Computed values

Y4AuAl12 (space group Im-3m); r²SCAN; energy above hull (E_hull): 19 meV per atom; cohesive energy: 4.21 eV atom⁻¹; density of states at the Fermi level: 0.31 per eV per atom; bare electronic specific heat coefficient γ: 12.4 mJ/(mol K²); volumetric mass density: 4.48 g/cm^3; spin-orbit-corrected formation energy per atom: -0.508 eV atom⁻¹
Ca2CuSn3 (space group Pmm2); r²SCAN; energy above hull (E_hull): 81 meV per atom; cohesive energy: 3.42 eV atom⁻¹; density of states at the Fermi level: 0.29 per eV per atom; bare electronic specific heat coefficient γ: 4.08 mJ/(mol K²); volumetric mass density: 5.11 g/cm^3; spin-orbit-corrected formation energy per atom: -0.450 eV atom⁻¹
ruthenium monoaluminide (RuAl) (space group I41/amd); PBEsol+DMFT; Sommerfeld coefficient: 5.036 mJ/(mol K²)
Gd2AuGe (space group Amm2); r²SCAN; energy above hull (E_hull): 1 meV per atom; cohesive energy: 4.74 eV atom⁻¹; density of states at the Fermi level: 0.56 per eV per atom; bare electronic specific heat coefficient γ: 5.28 mJ/(mol K²); volumetric mass density: 9.95 g/cm^3; spin-orbit-corrected formation energy per atom: -0.921 eV atom⁻¹